Formula & Space group & Method & r2SCAN Reuss-averaged bulk modulus at room temperature [GPa] & measured \\
\hline
ScAlO$_3$ perovskite & - & r2SCAN, Reuss's bound at 300 K & 216.2 & bulk modulus = 232 GPa (orthorhombic perovskite, 298 K) \\
MgCo$_2$O$_4$ & P2/m, #10 & r2SCAN, Reuss's bound at 300 K & 163.8 & - \\